Computed values

crystal  space group  functional  result
Ca5(PO4)3  P63/m  r2SCAN meta-GGA  main component Vzz of the EFG tensor at P 0.58 ×10²¹ V/m²; electric field gradient asymmetry η at the phosphorus nucleus 1
Mn2CrO6  P-31m  r2SCAN+U  main component Vzz of the EFG tensor at Mn 0.20 ×10²¹ V/m²; electric field gradient asymmetry η at the manganese nucleus 0.00; Mn quadrupolar coupling magnitude 1.61 MHz; highest ν_NQR(Mn) 0.483 MHz; main component Vzz of the EFG tensor at Cr 2.29 ×10²¹ V/m²; electric field gradient asymmetry η at the chromium nucleus 0.00
RuS2  Pnnm  r2SCAN meta-GGA  main component Vzz of the EFG tensor at Ru 4.56 ×10²¹ V/m²; electric field gradient asymmetry η at the ruthenium nucleus 0.81; Ru quadrupolar coupling magnitude 50.8 MHz; highest ν_NQR(Ru) 13.9 MHz; main component Vzz of the EFG tensor at S 15.6 ×10²¹ V/m²; electric field gradient asymmetry η at the sulfur nucleus 0.18
SrPd4SnP2  P4/mmm  r2SCAN meta-GGA  main component Vzz of the EFG tensor at P 5.87 ×10²¹ V/m²; electric field gradient asymmetry η at the phosphorus nucleus 0.00
Ac2SnCl2  P-3m1  r2SCAN+rVV10  main component Vzz of the EFG tensor at Ac 2.13 ×10²¹ V/m²; electric field gradient asymmetry η at the actinium nucleus 0.00; main component Vzz of the EFG tensor at Sn -0.038 ×10²¹ V/m²; electric field gradient asymmetry η at the tin nucleus 0.00; main component Vzz of the EFG tensor at Cl -0.107 ×10²¹ V/m²; electric field gradient asymmetry η at the chlorine nucleus 0.00
M23C6-type Mo2Cr21C6  -  r2SCAN meta-GGA  main component Vzz of the EFG tensor at Mo -0.60 ×10²¹ V/m²; electric field gradient asymmetry η at the molybdenum nucleus 0.78; Mo quadrupolar coupling magnitude 0.319 MHz; highest ν_NQR(Mo) 0.088 MHz; main component Vzz of the EFG tensor at C 0.49 ×10²¹ V/m²; electric field gradient asymmetry η at the carbon nucleus 0.23
La2CuGe2  C2/m  r2SCAN meta-GGA  main component Vzz of the EFG tensor at Cu 6.24 ×10²¹ V/m²; Cu quadrupolar coupling magnitude 33.2 MHz; highest ν_NQR(Cu) 16.7 MHz
ScV2Pd9  P4/mmm  r2SCAN meta-GGA  main component Vzz of the EFG tensor at Sc 0.31 ×10²¹ V/m²; electric field gradient asymmetry η at the scandium nucleus 0.00; Sc quadrupolar coupling magnitude 1.67 MHz; highest ν_NQR(Sc) 0.359 MHz; main component Vzz of the EFG tensor at V -1.86 ×10²¹ V/m²; electric field gradient asymmetry η at the vanadium nucleus 0.00
Cs3ThI7  Cm  r2SCAN+rVV10  main component Vzz of the EFG tensor at Th -4.65 ×10²¹ V/m²; electric field gradient asymmetry η at the thorium nucleus 0.87; Th quadrupolar coupling magnitude 350 MHz; highest ν_NQR(Th) 94.5 MHz
K2LiInP2  Ibam  r2SCAN+rVV10  main component Vzz of the EFG tensor at P -5.62 ×10²¹ V/m²; electric field gradient asymmetry η at the phosphorus nucleus 0.16
BiCuOS  P4/nmm  r2SCAN meta-GGA  main component Vzz of the EFG tensor at S -0.173 ×10²¹ V/m²; electric field gradient asymmetry η at the sulfur nucleus 0.00; S quadrupolar coupling magnitude 0.290 MHz; highest ν_NQR(S) 0.145 MHz
NiRh4Ge2  R-3m  r2SCAN meta-GGA  main component Vzz of the EFG tensor at Ni -0.86 ×10²¹ V/m²; electric field gradient asymmetry η at the nickel nucleus 0.00; Ni quadrupolar coupling magnitude 3.36 MHz; highest ν_NQR(Ni) 1.68 MHz; main component Vzz of the EFG tensor at Ge 0.17 ×10²¹ V/m²; electric field gradient asymmetry η at the germanium nucleus 0.00
Sc3ZrIr4  R-3m  r2SCAN meta-GGA  main component Vzz of the EFG tensor at Zr -0.15 ×10²¹ V/m²; electric field gradient asymmetry η at the zirconium nucleus 0.00; Zr quadrupolar coupling magnitude 0.626 MHz; highest ν_NQR(Zr) 0.188 MHz
CaLaNi2Sb2  P63/mmc  r2SCAN meta-GGA  main component Vzz of the EFG tensor at Ca -0.62 ×10²¹ V/m²; electric field gradient asymmetry η at the calcium nucleus 0.00; Ca quadrupolar coupling magnitude 0.611 MHz; highest ν_NQR(Ca) 0.131 MHz; main component Vzz of the EFG tensor at La -4.06 ×10²¹ V/m²; electric field gradient asymmetry η at the lanthanum nucleus 0.00
LiSbTeO6  P-31c  r2SCAN meta-GGA  main component Vzz of the EFG tensor at Li 0.00 ×10²¹ V/m²; main component Vzz of the EFG tensor at Sb 6.80 ×10²¹ V/m²; electric field gradient asymmetry η at the antimony nucleus 0.00; Sb quadrupolar coupling magnitude 89.2 MHz; highest ν_NQR(Sb) 26.8 MHz; main component Vzz of the EFG tensor at Te 5.13 ×10²¹ V/m²
NiCu8Zn3  Pm  r2SCAN meta-GGA  main component Vzz of the EFG tensor at Ni 1.84 ×10²¹ V/m²; electric field gradient asymmetry η at the nickel nucleus 0.21; Ni quadrupolar coupling magnitude 7.20 MHz; highest ν_NQR(Ni) 3.63 MHz
ordered Na2Se0.8S0.2  I4/m  r2SCAN+rVV10  main component Vzz of the EFG tensor at Se -0.55 ×10²¹ V/m²; electric field gradient asymmetry η at the selenium nucleus 0.95; main component Vzz of the EFG tensor at S -0.015 ×10²¹ V/m²; electric field gradient asymmetry η at the sulfur nucleus 0.00; S quadrupolar coupling magnitude 0.025 MHz; highest ν_NQR(S) 0.013 MHz
BiSbAs  C2/m  r2SCAN+rVV10  main component Vzz of the EFG tensor at Bi -27.9 ×10²¹ V/m²; electric field gradient asymmetry η at the bismuth nucleus 0.45; Bi quadrupolar coupling magnitude 285 MHz; highest ν_NQR(Bi) 46.6 MHz; main component Vzz of the EFG tensor at Sb 6.58 ×10²¹ V/m²; electric field gradient asymmetry η at the antimony nucleus 0.97
Cs6VP4  P63mc  r2SCAN+rVV10  main component Vzz of the EFG tensor at V 0.10 ×10²¹ V/m²; electric field gradient asymmetry η at the vanadium nucleus 0.00; V quadrupolar coupling magnitude 0.129 MHz; highest ν_NQR(V) 0.028 MHz
Rb2CaZn3F12  R-3m  r2SCAN meta-GGA  main component Vzz of the EFG tensor at Rb -0.16 ×10²¹ V/m²; electric field gradient asymmetry η at the rubidium nucleus 0.00; Rb quadrupolar coupling magnitude 0.527 MHz; highest ν_NQR(Rb) 0.263 MHz; main component Vzz of the EFG tensor at Ca 4.77 ×10²¹ V/m²; electric field gradient asymmetry η at the calcium nucleus 0.00
Mg2Pt3Ga  R-3m  r2SCAN meta-GGA  main component Vzz of the EFG tensor at Mg -0.73 ×10²¹ V/m²; electric field gradient asymmetry η at the magnesium nucleus 0.00; Mg quadrupolar coupling magnitude 3.54 MHz; highest ν_NQR(Mg) 1.06 MHz; main component Vzz of the EFG tensor at Ga -11.2 ×10²¹ V/m²; electric field gradient asymmetry η at the gallium nucleus 0.00
Tl5SbSe6  C2/m  r2SCAN+rVV10  main component Vzz of the EFG tensor at Sb 1.53 ×10²¹ V/m²; electric field gradient asymmetry η at the antimony nucleus 0.03; Sb quadrupolar coupling magnitude 20.1 MHz; highest ν_NQR(Sb) 6.04 MHz
CaMgIr4  F-43m  r2SCAN meta-GGA  main component Vzz of the EFG tensor at Ca 0.00 ×10²¹ V/m²; main component Vzz of the EFG tensor at Mg 0.00 ×10²¹ V/m²
VCrB4  P6/mmm  r2SCAN meta-GGA  main component Vzz of the EFG tensor at V 0.48 ×10²¹ V/m²; electric field gradient asymmetry η at the vanadium nucleus 0.00; V quadrupolar coupling magnitude 0.600 MHz; highest ν_NQR(V) 0.129 MHz; main component Vzz of the EFG tensor at Cr 2.34 ×10²¹ V/m²; electric field gradient asymmetry η at the chromium nucleus 0.00
TlLa2IO8  C2/m  r2SCAN meta-GGA  main component Vzz of the EFG tensor at I 2.20 ×10²¹ V/m²; electric field gradient asymmetry η at the iodine nucleus 0.10; I quadrupolar coupling magnitude 36.6 MHz; highest ν_NQR(I) 11.0 MHz
TaFe2Ni  P4/mmm  r2SCAN meta-GGA  main component Vzz of the EFG tensor at Ni -1.60 ×10²¹ V/m²; electric field gradient asymmetry η at the nickel nucleus 0.00; Ni quadrupolar coupling magnitude 6.25 MHz; highest ν_NQR(Ni) 3.12 MHz
Sc2CoB6  Pbam  r2SCAN meta-GGA  main component Vzz of the EFG tensor at Co 3.52 ×10²¹ V/m²; electric field gradient asymmetry η at the cobalt nucleus 0.25; Co quadrupolar coupling magnitude 35.7 MHz; highest ν_NQR(Co) 7.61 MHz
La3Ni2PtSn3  P-62m  r2SCAN meta-GGA  main component Vzz of the EFG tensor at La 5.93 ×10²¹ V/m²; electric field gradient asymmetry η at the lanthanum nucleus 0.29; La quadrupolar coupling magnitude 29.6 MHz; highest ν_NQR(La) 6.28 MHz; main component Vzz of the EFG tensor at Ni 8.06 ×10²¹ V/m²; electric field gradient asymmetry η at the nickel nucleus 0.00
CuAu8Sn2  Immm  r2SCAN meta-GGA  main component Vzz of the EFG tensor at Cu -0.84 ×10²¹ V/m²; electric field gradient asymmetry η at the copper nucleus 0.29; Cu quadrupolar coupling magnitude 4.49 MHz; highest ν_NQR(Cu) 2.28 MHz; main component Vzz of the EFG tensor at Sn 6.45 ×10²¹ V/m²; electric field gradient asymmetry η at the tin nucleus 0.43
LaO  Fddd  r2SCAN+rVV10  main component Vzz of the EFG tensor at La 26.8 ×10²¹ V/m²; electric field gradient asymmetry η at the lanthanum nucleus 0.86; La quadrupolar coupling magnitude 133 MHz; highest ν_NQR(La) 26.3 MHz; main component Vzz of the EFG tensor at O -0.92 ×10²¹ V/m²; electric field gradient asymmetry η at the oxygen nucleus 0.41
Cs2NpSnTe4  P2/m  r2SCAN+rVV10  main component Vzz of the EFG tensor at Sn 2.79 ×10²¹ V/m²; electric field gradient asymmetry η at the tin nucleus 0.16
Ba3LuRuIrO9  P63mc  r2SCAN meta-GGA  main component Vzz of the EFG tensor at Lu 2.94 ×10²¹ V/m²; electric field gradient asymmetry η at the lutetium nucleus 0.05; Lu quadrupolar coupling magnitude 248 MHz; highest ν_NQR(Lu) 53.2 MHz; main component Vzz of the EFG tensor at Ru 2.44 ×10²¹ V/m²